DFT results

Crystal & Space group & Case & Method & Remark & Result \\
\hline
Zr$_{2}$PtSi$_{2}$ & C2/m, No. 12 & - & r²SCAN & metallic, and in good metals electrons carry most of the heat & K/μ 2.20; longitudinal sound velocity v$_{L}$ 5.70 km/s; transverse sound velocity 3.03 km/s; Debye-averaged speed of sound 3.38 km/s; T$_{Debye}$ 391 K; glass limit of κ$_{lat}$ 0.99 W m⁻¹ K⁻¹ \\
hexagonal close-packed Lu(10$\bar{1}$0) deposited on cubic Si(100) & - & - & r²SCAN+rVV10 with HSE06 band edges & this method failed a lab check: a barrier's change between two metals on one substrate & n-type SBH 0.436 eV; p-type SBH 0.680 eV \\
Mn$_{3}$Cr$_{2}$Sn(PO$_{4}$)$_{6}$ & P1, No. 1 & - & r²SCAN+U shifted to the HSE06 gap & - & computed energy difference ΔE (absorption onset minus band gap) 0.05 eV; energy at which direct absorption first reaches 10 per micrometre 1.77 eV; absorption coefficient at 589 nm from direct transitions 3.9 per μm; ideal solar conversion efficiency of a 0.5 micron thick PV cell without phonon-assisted absorption 26.1 % \\
C$_{6}$F$_{4}$BrNO & P2$_{1}$, No. 4 & - & r²SCAN+D3(BJ) & - & E$_{form}$ -0.5 eV per atom \\
TaZn3 & Pm-3m & - & r²SCAN+rVV10, from the Fermi surface & - & mean plasma frequency 4.91 eV \\
PdSe$_{2}$Cl$_{2}$ & C2/m, No. 12 & - & r²SCAN+rVV10 shifted to the HSE06 gap & - & long-wavelength index of refraction 4.21; optical dielectric constant 17.8; index of refraction at 589 nm 2.83; long-wavelength birefringence 1.889; birefringence at a wavelength of 589 nm 0.534; energy at which direct absorption first reaches 1 per micrometre 0.67 eV \\
AlB4N5 & R3m & - & r²SCAN & - & mean atomic volume 7 Å3/atom \\
Ca3MoN3 & P63/m & - & r²SCAN & - & μ_Ca 0.04 μB; μ_Mo 0.10 μB \\
tungstenite (WS$_{2}$) & P6$_{3}$/mmc, No. 194 & nitrogen–vacancy complex ($\mathrm{N_{S}}$–$\mathrm{Va_{S}}$) & HSE06 & - & complex binding energy for p-type limit, E$_{F}$ = E$_{v}$ (isolated defects minus complex) 0.77 eV; complex binding energy for E$_{F}$ = E$_{v}$ + E$_{g}$/2 (isolated defects minus complex) 0.10 eV; complex binding energy for neutral defects (isolated defects minus complex) 0.41 eV \\
SrCuCrSe$_{3}$ & Cmcm, No. 63 & - & r²SCAN & - & net spin moment 0.5 μB/atom \\
CaBiO2I & I4mm & (100) surface, 4.0 Å film & HISS+SOC & - & computed band-gap energy 3.2 eV \\
ScTi$_{2}$AlN & P4/mmm, No. 123 & - & r²SCAN & - & electric field gradient V$_{zz}$ at Sc -5.98 ×10²¹ V/m²; Sc quadrupolar asymmetry parameter η$_{Q}$ 0.00; abs(C$_{Q}$) for Sc 31.8 MHz; highest ν$_{NQR}$(Sc) 6.82 MHz; electric field gradient V$_{zz}$ at Ti -9.74 ×10²¹ V/m²; Ti quadrupolar asymmetry parameter η$_{Q}$ 0.36 \\
CsAgBr$_{2}$ & Cmcm, No. 63 & - & r²SCAN+rVV10 shifted to the HSE06 gap & - & energy at which direct absorption first reaches 1 per micrometre 3.87 eV; computed energy difference ΔE (absorption onset minus band gap) 0.56 eV; energy at which direct absorption first reaches 10 per micrometre 4.75 eV; absorption coefficient at 589 nm from direct transitions 0.00 per μm; ideal solar conversion efficiency of a 0.5 micron thick PV cell without phonon-assisted absorption 0.1 % \\
Zr2SSeTe2 & P3m1 & - & r²SCAN+D3(BJ) & without LO-TO splitting & highest-frequency Γ mode without LO–TO splitting 312 cm⁻¹ \\
W$_{6}$IrRh & Pm$\bar{3}$, No. 200 & - & HSE06 & - & computed band-gap energy 0.0 eV \\
KPb5GaO12 & C2/m & (101) surface & band alignment in G0W0 (on r²SCAN's bands) & about 0.7 eV more on a face of like energy & IP (G0W0, most stable surface) 7.48 eV; surface electron affinity from one-shot GW 5.63 eV \\
P$_{2}$S$_{5}$ & C2/c, No. 15 & - & r²SCAN+rVV10 & - & density of states effective mass for electrons 4.5 m_0; effective conduction band density of states (300 K) 2.4e+20 per cm³; energy difference between the first and second conduction bands 0.03 eV; valence-band hole effective mass 1.9 m_0; DOS effective mass m*$_{DOS}$ (holes) 3.3 m_0; valence-band effective DOS at room temperature 1.5e+20 per cm³ \\
La6Zn2Al & Immm & - & r²SCAN & - & CIE L* 85; CIE 1976 a* coordinate -1; colour coordinate b* 3; chroma C* 3 \\
Sb$_{2}$AsS$_{2}$ & C2/m, No. 12 & - & r²SCAN and r²SCAN+rVV10 & - & optical dielectric constant 14.7; phonon contribution to the static permittivity 72.3; optical refractive index 3.83; birefringence Δn 0.441; sub-bandgap reflectance 0.343; electronic polarisability 24.0 Å³ per formula unit \\
Ba2Pt6InSi & C2/m & - & r²SCAN & - & elastic stiffness constant C$_{46}$ -9.9 GPa \\
Mg$_{6}$Cd$_{6}$Sn$_{12}$BiP$_{23}$ & P1, No. 1 & (001) face & r²SCAN & may be polar & surface formation energy 0.8 J/m2 \\
In$_{2}$Al$_{2}$SbAs$_{3}$ & P3m1, No. 156 & - & GAM & - & B$_{0}$ 45 GPa \\
Ag3SeS & C2/m & - & r²SCAN & - & minimum silver–sulfur bond distance d$_{min}$ 2.42 Å; minimum silver–selenium bond distance d$_{min}$ 2.59 Å \\
CaMo2O4 & I-4m2 & - & HSE06 & - & computed lowest direct bandgap 1.89 eV \\